First-principles data

Ga5AlP6 (P3m1)
functional: AM05
unit cell volume (12 atoms): 246.2 Å³

Bi6 Pt4 Sr1 (#15)
functional: PBEsol
volume of the conventional unit cell (44 atoms): 1179 Å³

Na2ScBiS4 (P2/m)
functional: HSE06
conventional cell volume: 176.7 Å³
number of formula units Z: 1

dipraseodymium trioxide (#15)
functional: r2SCAN
unit cell volume (Z = 4): 333.0 Å³

grumiplucite (Bi2HgS4)
functional: r2SCAN+rVV10
cell volume (28 atoms): 709.5 Å³
volume per atom: 25.34 Å³

Co1 Cr1 Te4 (#14)
functional: PET-OMat-S (machine-learned potential)
cell volume V: 266.9 Å³
number of atoms in the cell: 12

Mg1 Pb1 S3 Sn1 (#156)
functional: r2SCAN
conventional cell volume (Z = 1): 137.8 Å³

RuRh5Al6 (Immm)
functional: PET-OMat-S (machine-learned potential)
cell volume V: 323.3 Å³
number of atoms in the cell: 24
volume per atom: 13.47 Å³

Ag1 Ir1 Ti4 (#123)
functional: vdW-DF3-opt2
unit cell volume: 96.73 Å³
number of atoms in the cell: 6

Ag2 Mg1 S1 Se3 Si1 (#8)
functional: BLYP
cell volume (Z = 2): 421.3 Å³

Ge1 Si3 Sn4 (#156)
functional: r2SCAN
volume of the unit cell (8 atoms): 219.7 Å³

atokite (Pd3Sn)
functional: r2SCAN
unit cell volume (4 atoms): 64.07 Å³
volume per atom: 16.02 Å³

thorium monosilicide (#62)
functional: PBEsol
unit-cell volume (Z = 4): 188.2 Å³

Al3 Dy2 La10 Sn1 (#25)
functional: r2SCAN
unit-cell volume: 490.7 Å³
number of atoms in the cell: 16

Al3 As2 Cu1 Se2 (#115)
functional: PBEsol
cell volume V (8 atoms): 176.4 Å³

Al3 P4 Tl1 (#156)
functional: GFN1-xTB (tight binding)
unit cell volume (8 atoms): 189.0 Å³

As2 Bi1 Cs1 Zn4 (#123)
functional: PBEsol
unit cell volume (8 atoms): 195.0 Å³

B2 ruthenium monosilicide
functional: PBE
unit cell volume (2 atoms): 25.32 Å³

anhydrous sodium sulfate (#227)
functional: r2SCAN
unit cell volume (56 atoms): 626.1 Å³

Fe2 K1 S3 (#63)
functional: r2SCAN
unit cell volume: 552.5 Å³
number of atoms in the cell: 24

WCrO6 (P4cc)
functional: r2SCAN
unit cell volume: 201.6 Å³
number of formula units Z: 2
volume per atom: 12.60 Å³

GeSi3 (R3m)
functional: TPSS
conventional cell volume (hexagonal axes, 12 atoms): 252.1 Å³

LiMgHgP (F-43m)
functional: WC
volume of the unit cell: 281.2 Å³
number of atoms in the cell: 16
volume per atom: 17.57 Å³

Al1 Au2 Cu1 (#123)
functional: PET-OMAD-S (machine-learned potential)
cell volume (Z = 1): 59.71 Å³